Computed values

## O6 Pt1 Sr2 Zr1 in Fm$\bar{3}$m, No. 225
r²SCAN results
shear modulus: 91.3 GPa
Young's modulus: 234 GPa
Poisson ratio: 0.28
density: 7.03 g/cm³
hydrostatic bulk modulus: 181 GPa
universal anisotropy index: 0.78

## SnSi2Ge3 in I-4m2, +1% uniaxial strain along [001]
PBEsol results
theoretical smallest direct gap: 0.162 eV

## Ru6 Ta5 Zn1 in Cmmm, No. 65, Mössbauer hyperfine parameters of 99Ru
r²SCAN results
mean isomer shift against Ru metal: -0.11 mm/s

## F11 Li1 Ra1 Zr2 in I4/m, No. 87
r²SCAN results
field gradient Vzz (Zr): 7.35 ×10²¹ V/m²
field gradient's asymmetry (Zr): 0.20
quadrupole coupling size (Zr): 31.3 MHz
highest NQR line (Zr): 9.30 MHz

## Cl4 Fe1 Tl2 in P2$_{1}$, No. 4
HSE06 results
sizes of the largest moments within atomic spheres (Fe): 3.47 μB

## Li1 Pt1 V1 Zn1 in F$\bar{4}$3m, No. 216, at the lattice parameters of LiNbPtZn
revM11 results
theoretical band gap: 4.80 eV

## MgHf2C in R-3m
r²SCAN results
mean Bader charge (Mg): 1.04 e
mean Bader charge (Hf): 0.64 e
mean Bader charge (C): -2.32 e

## Cl4 Mn1 Zn1 in P2/m, No. 10
HSE06 results
theoretical least direct gap: 4.70 eV

## TmCo3B2 in P6/mmm
r²SCAN results
interband ε2 (0.5 eV): 43
interband ε2 (0.75 eV): 41
interband ε2 (1 eV): 35
interband ε2 (1.25 eV): 27
interband ε2 (1.5 eV): 27
interband ε2 (2 eV): 19

## C1 In1 Ta1 Ti1 in P$\bar{6}$m2, No. 187
r²SCAN results
elastic constant (C11): 320 GPa
elastic constant (C12): 94.5 GPa
elastic constant (C13): 95.4 GPa
elastic constant (C33): 285 GPa
elastic constant (C44): 111 GPa

## As3 La2 Pd4 Zn1 in P$\bar{4}$m2, No. 115
r²SCAN results
nearest neighbours (Pd–As): 2.47 Å
nearest neighbours (Pd–Zn): 2.51 Å
nearest neighbours (La–As): 3.27 Å

## Cu1 H6 Sr2 in I4/mmm, No. 139
r²SCAN results
interband ε2 (3 eV): 1.5
interband ε2 (5 eV): 2.4

## Ba$_{3}$In$_{2}$O$_{6}$ (001)/PbZrO$_{3}$ (001) heterojunction
r²SCAN+rVV10 with HSE06 band edges results
valence offset (film less substrate): -0.185 eV
conduction offset (film less substrate): -1.60 eV

## Co2 Na7 O6 in Cc, No. 9
r²SCAN+U results
hole mass (along b): 34 m_e

## C3 Si7 in R3m, No. 160
LDA results
remark: doubtful: it includes the strain energy of another functional's geometry
formation energy: 0.28 eV/atom

## Ge1 Ni4 P3 Sr2 in P$\bar{4}$m2, No. 115
r²SCAN results
field gradient Vzz (Sr): -1.82 ×10²¹ V/m²
field gradient's asymmetry (Sr): 0.91
quadrupole coupling size (Sr): 13.5 MHz
highest NQR line (Sr): 2.08 MHz
field gradient Vzz (Ge): -15.1 ×10²¹ V/m²
field gradient's asymmetry (Ge): 0.00